First-principles data

formula  symmetry  functional  remark  result
Bi2Se2S  R3m  r2SCAN + spin-orbit coupling  The undoped crystal's own electrons and holes change the coefficient by 10 μV/K or more up to 10¹⁸ per cm³ at 300 K, up to 10¹⁹ at 600 K and up to 10²⁰ at 900 K, and the second set's often at heavier doping and lower temperature too. Those values, of which some even have their sign reversed, hang on the gap, and on giving electrons and holes the same relaxation time. r2SCAN usually makes a gap too narrow. HSE06 gives these bands a gap of 0.38 eV  undoped conductivity over relaxation time (a, 300 K) 0.015 ×10¹⁸ per Ω m s; undoped conductivity over relaxation time (a, 600 K) 0.51 ×10¹⁸ per Ω m s; undoped conductivity over relaxation time (a, 900 K) 2.2 ×10¹⁸ per Ω m s; undoped conductivity over relaxation time (c, 300 K) 0.0043 ×10¹⁸ per Ω m s; undoped conductivity over relaxation time (c, 600 K) 0.12 ×10¹⁸ per Ω m s; undoped conductivity over relaxation time (c, 900 K) 0.47 ×10¹⁸ per Ω m s
CdZnHg₂SeTe₃  Cm  N12  doubtful: the gap is so narrow that the bands may be crossed or inverted  calculated band gap 0.04 eV
Ca₂Pd₄AgGa₃  P4̄m2  r²SCAN  -  unscreened plasma energy of free electrons 4.59 eV; least unscreened plasma energy over polarisations 4.47 eV; lowest plasmon 10.73 eV; plasmonic quality −ε1/ε2 at 633 nm 0.87; sunlight absorbed by an opaque piece 31 %; daylight through a 10 nm film 36 %
MnFeIrSi  F4̄3m  r²SCAN  -  nearest neighbours (Fe–Si) 2.52 Å; nearest neighbours (Mn–Fe) 2.52 Å; nearest neighbours (Mn–Ir) 2.52 Å